First-principles data

## CrV3C2N2 in P-6m2
rMGGAC results
remark: doubtful: the run may have ended in a false, metastable or unconverged electronic or spin state; another spin order may be lower
net moment: 0.97 μB/formula unit

## Na2CrTiN4 in I-4
r2SCAN results
magnetic moment: 0.00 μB per formula unit

## Na3As in P6_3/mmc
r2SCAN results
total magnetic moment: 0.00 μB/formula unit

## monoclinic KClO3
r2SCAN results
magnetic moment: 0.00 μB per formula unit

## Pa(BH4)4 in I-42m
r2SCAN+rVV10 results
remark: the magnetic order is undecided
total moment μ_tot: 1.00 μB per formula unit

## GdVO4 in I41/amd
SOGGA results
remark: other calculations of this phase find no net moment
magnetic moment: 7.00 μB per formula unit

## MnCo4Sn6 in Cm
r2SCAN results
total magnetic moment: 0.00 μB/formula unit

## TiMnInC in P6_3mc
HSE03 results
remark: another spin order may be lower
magnetic moment: 3.80 μB/formula unit